formula  symmetry  theory  result
Mg4PdPtSi2  #187  r2SCAN  interband ε_2 at 3 eV 13; interband ε_2 at 5 eV 7.3
Y2Ni3  #43  r2SCAN  interband ε_2 at 0.5 eV 82; interband ε_2 at 0.75 eV 54; interband ε_2 at 1 eV 41; interband ε_2 at 1.25 eV 32; interband ε_2 at 1.5 eV 27; interband ε_2 at 2 eV 21
Fe3Co  #129  r2SCAN  interband ε_2 at 0.5 eV 44; interband ε_2 at 0.75 eV 28; interband ε_2 at 1 eV 30; interband ε_2 at 1.25 eV 23; interband ε_2 at 1.5 eV 19; interband ε_2 at 2 eV 17
ordered TiSe0.5S1.5  #166  r2SCAN+rVV10  interband ε_2 at 3 eV 4.0; interband ε_2 at 5 eV 8.7